Simulation summary

| Formula | Symmetry | Theory | Energy of formation of a 5 nm nanocrystal based on surface slabs optimised with an ML potential instead of DFT [eV per atom] |
|---|---|---|---|
| orthorhombic La₂Co₂Ag | #65 | r²SCAN, with faces that a learned potential relaxed and DFT didn't | 0.123 |
| rhombohedral Mn₇F₁₆ | #148 | r²SCAN+U, with faces that a learned potential relaxed and DFT didn't | -2.813 |
| hexagonal Ti₆Sn₅ | #194 | r²SCAN, with faces that a learned potential relaxed and DFT didn't | -0.155 |